## In2Te5 (I4/m), -4.5% biaxial strain in the (001) plane
HSE results
min. optical phonon freq. at Γ (imag. as negative): 43.54 1/cm

## Ta₂Si₃C₅ (P3m1), -0.75% uniaxial strain along [0001]
GGA-PBEsol results
min. optical phonon freq. at Γ (imag. as negative): 57.52 1/cm

## MoSi2-type Ti₂Zn
GGA-PBEsol results
min. optical phonon freq. at Γ (imag. as negative): 191.9 1/cm
phonon-induced electrical resistivity parallel to the basal plane at 300 K: 47.60 micro-ohm cm
c-axis electron-phonon resistivity at 300 K: 51.28 micro-ohm cm
total EPC strength λ: 0.673
electron mean free path at 300 K: 2.279 nm

## Na₂PbHgCl₆ (R3), +1.5% uniaxial strain along [1-100], other dimensions held
GGA-PBEsol results
min. optical phonon freq. at Γ (imag. as negative): 51.27 1/cm
mean electronic dielectric constant ε∞: 3.872
static refractive index n(0) averaged over directions: 1.968

## Ge₅SiN₈ (R3̄m)
GGA-PBEsol results
min. optical phonon freq. at Γ (imag. as negative): 149.7 1/cm
mean electronic dielectric constant ε∞: 6.624
average κL at 300 K: 48.36 W/m·K
lattice thermal conductivity perpendicular to the c axis at 300 K: 48.01 W/m·K
average lattice thermal conductivity of the isotopically pure crystal at 300 K: 51.60 W/m·K
static refractive index n(0) averaged over directions: 2.574

## IrAlF₆ (R3̄)
GGA-PBEsol results
min. optical phonon freq. at Γ (imag. as negative): 156.0 1/cm

## Sn₇Ge₉ (P3m1)
HSE results
min. optical phonon freq. at Γ (imag. as negative): 24.60 1/cm

## L10 AuCu, -0.8% uniaxial strain along [001]
PET-OMat-S (machine-learned potential) results
min. optical phonon freq. at Γ (imag. as negative): 149.5 1/cm

## RbAcSe₂ (P6₃/mmc)
SevenNet-0 (machine-learned potential) results
min. optical phonon freq. at Γ (imag. as negative): 21.52 1/cm

## Co₂Ni₂GeSi₃ (Fmm2)
GGA-PBEsol results
min. optical phonon freq. at Γ (imag. as negative): 75.65 1/cm

## BrCl (Cmcm), +0.5% biaxial strain in the (100) plane
r²SCAN+D3(BJ) results
remark: doubtful: it relaxed to a cell whose proportions differ from the given one's by over 8%
min. optical phonon freq. at Γ (imag. as negative): 21.58 1/cm

## SrGa₄O₇ (C2/c), +0.8% uniaxial strain along [001]
r²SCAN results
min. optical phonon freq. at Γ (imag. as negative): 75.39 1/cm

## MnSi₂ (P4/mmm)
GGA-PBEsol results
remark: doubtful: differences from other cells or methods may come from unequal k-meshes, smearings or other settings
min. optical phonon freq. at Γ (imag. as negative): 235.9 1/cm

## InAl₂N₃ (Cc)
r²SCAN results
min. optical phonon freq. at Γ (imag. as negative): 121.4 1/cm
mean electronic dielectric constant ε∞: 5.114
static refractive index n(0) averaged over directions: 2.261

## ScRh₂NiB (P4/mmm), +3% biaxial strain in the (110) plane, other dimensions held
r²SCAN results
min. optical phonon freq. at Γ (imag. as negative): 89.21 1/cm

## infinite-layer SrCuO₂, -0.8% biaxial strain in the (001) plane
r²SCAN results
min. optical phonon freq. at Γ (imag. as negative): 156.6 1/cm

## Ca₂SnF₈ (C2/m), +1.5% shear strain between [010] and [001]
GGA-PBEsol results
min. optical phonon freq. at Γ (imag. as negative): 102.0 1/cm
mean electronic dielectric constant ε∞: 2.299
static refractive index n(0) averaged over directions: 1.516

## Ge3SnTe4 (R-3m)
MACE-MPA-0 (machine-learned potential) results
min. optical phonon freq. at Γ (imag. as negative): -52.68 1/cm

## ZrSn₂S₄Se₂ (P3m1), at 1 GPa
rVV10 results
min. optical phonon freq. at Γ (imag. as negative): 24.92 1/cm

## Ba₃La₄S₉ (R3)
r²SCAN results
min. optical phonon freq. at Γ (imag. as negative): 56.31 1/cm
mean electronic dielectric constant ε∞: 4.830
static refractive index n(0) averaged over directions: 2.198
linear birefringence (e-ray index minus o-ray index): 0.060

## VNbC₂ (P6̄m2), on the lattice of TaNbC2
MACE-MPA-0 (machine-learned potential) results
min. optical phonon freq. at Γ (imag. as negative): 144.6 1/cm

## Hf₂WSn₃ (R3̄m)
r²SCAN results
min. optical phonon freq. at Γ (imag. as negative): -78.98 1/cm

## La₂AgAuIn₂Ga₄ (C2), +1.6% biaxial strain in the (001) plane, other dimensions held
r²SCAN results
min. optical phonon freq. at Γ (imag. as negative): 42.10 1/cm

## K2NaZnF6 (I4/m)
GGA-PBEsol results
min. optical phonon freq. at Γ (imag. as negative): 21.86 1/cm